DFT results

- alpha-Na$_{3}$PS$_{4}$: r2SCAN phonon entropy at 50 K 28.8 J/(mol K), phonon entropy at 100 K 85.6 J/(mol K), phonon entropy at 200 K 180.8 J/(mol K), phonon entropy at 298 K 248.0 J/(mol K), phonon entropy at 600 K 378.4 J/(mol K), phonon entropy at 1000 K 478.4 J/(mol K)